Formula, Space group, Case, Method, Result
NaLa(CO3)2, Pmc21, at 300 K, r²SCAN, median velocity of the phonons responsible for heat conduction 2.6 km s⁻¹
SnB4S7, Pmn21, 600 K, r²SCAN, median group velocity v_g of the heat carriers in the most thermally resistive direction 2.2 km s⁻¹; median lifetime of phonons carrying heat along the worst-conducting direction 4.1 ps
Al2Ga2As2O9, Pbam, 300 K, r²SCAN, median velocity of the phonons responsible for heat conduction 3.5 km s⁻¹
AlBiAg2S4, Pmn21, 300 K, r²SCAN, median group speed of heat-carrying modes in the direction of best heat conduction 1.4 km s⁻¹; median lifetime of heat-carrying phonons along the direction of highest thermal conductivity 6.7 ps
La2NSeF, C2/m, 600 K, r²SCAN, median group velocity v_g of the heat carriers in the most thermally resistive direction 1.3 km s⁻¹; median lifetime of phonons carrying heat along the worst-conducting direction 6.9 ps
MoWO4, Cmmm, 600 K, r2SCAN+U, median group speed of heat-carrying modes in the direction of best heat conduction 3.3 km s⁻¹; median lifetime of heat-carrying phonons along the direction of highest thermal conductivity 6.2 ps
Ti2O9P2, P-1, 300 K, r²SCAN, median group speed of heat-carrying modes in the direction of best heat conduction 2.4 km s⁻¹
BiCa3N, P63/mmc, 300 K, r2SCAN+rVV10, median group velocity v_g of the heat carriers in the most thermally resistive direction 1.9 km s⁻¹; median lifetime of phonons carrying heat along the worst-conducting direction 16 ps
ZrGeTeSe3, Cmc21, 300 K, r2SCAN+rVV10, median group speed of heat-carrying modes in the direction of best heat conduction 1.7 km s⁻¹; median lifetime of heat-carrying phonons along the direction of highest thermal conductivity 21 ps
BiSrO2Br, Cmcm, 600 K, r²SCAN, median group velocity v_g of the heat carriers in the most thermally resistive direction 1.3 km s⁻¹; median lifetime of phonons carrying heat along the worst-conducting direction 9.5 ps
Sr3P2, Ia-3, 600 K, r2SCAN+rVV10, median velocity of the phonons responsible for heat conduction 2.0 km s⁻¹
Tl2CdSnTe4, I-42m, at 300 K, r2SCAN+rVV10, median group velocity v_g of the heat carriers in the most thermally resistive direction 0.88 km s⁻¹; median lifetime of phonons carrying heat along the worst-conducting direction 9.4 ps
PtSe2O5, C2/c, at 600 K, r2SCAN+rVV10, median group speed of heat-carrying modes in the direction of best heat conduction 1.5 km s⁻¹; median lifetime of heat-carrying phonons along the direction of highest thermal conductivity 4.3 ps
Bi2NdO4Cl, P4/mmm, 300 K, r²SCAN, median group speed of heat-carrying modes in the direction of best heat conduction 1.9 km s⁻¹; median lifetime of heat-carrying phonons along the direction of highest thermal conductivity 11 ps
Y2Mo3O12, Pba2, at 300 K, r²SCAN, median velocity of the phonons responsible for heat conduction 2.5 km s⁻¹
Y2BaSe4, Pnma, 600 K, r2SCAN+rVV10, median group velocity v_g of the heat carriers in the most thermally resistive direction 1.4 km s⁻¹; median lifetime of phonons carrying heat along the worst-conducting direction 6.7 ps
KAs4O6Br, P6/mmm, 300 K, r2SCAN+rVV10, median group speed of heat-carrying modes in the direction of best heat conduction 3.1 km s⁻¹; median lifetime of heat-carrying phonons along the direction of highest thermal conductivity 1.4 ps
Sb2AsSe2, C2/m, 300 K, r2SCAN+rVV10, median group speed of heat-carrying modes in the direction of best heat conduction 1.5 km s⁻¹; median lifetime of heat-carrying phonons along the direction of highest thermal conductivity 9.9 ps
Ge3TeSe2, P3m1, 300 K, r2SCAN+rVV10, median group velocity v_g of the heat carriers in the most thermally resistive direction 1.2 km s⁻¹; median lifetime of phonons carrying heat along the worst-conducting direction 5.3 ps
HfBa2O2S2, I4/mmm, 300 K, r²SCAN, median group speed of heat-carrying modes in the direction of best heat conduction 1.8 km s⁻¹; median lifetime of heat-carrying phonons along the direction of highest thermal conductivity 4.0 ps
PdSe2, P21/c, 300 K, r2SCAN+rVV10, median group speed of heat-carrying modes in the direction of best heat conduction 2.3 km s⁻¹; median lifetime of heat-carrying phonons along the direction of highest thermal conductivity 22 ps
TaTe4, P4/ncc, 600 K, r2SCAN+rVV10, median group velocity v_g of the heat carriers in the most thermally resistive direction 1.3 km s⁻¹; median lifetime of phonons carrying heat along the worst-conducting direction 15 ps
Bi4Au3Nd3, I-43d, 300 K, r2SCAN+rVV10, median velocity of the phonons responsible for heat conduction 1.6 km s⁻¹
brannerite-type V2MnO6, -, 600 K, r2SCAN+U, median group velocity v_g of the heat carriers in the most thermally resistive direction 1.9 km s⁻¹; median lifetime of phonons carrying heat along the worst-conducting direction 0.48 ps